Computed values

Cd3CoMg2 (#166) by PBEsol+DMFT => electronic heat capacity coefficient γ 17.670 mJ/(mol K²)